DFT results

YNbO2(SeO3)2 (Cmce), gallium on the selenium site by r²SCAN, against HSE06's band edges => peak of the defect's emission 2.80 eV, defect's classical barrier to capture 3.44 eV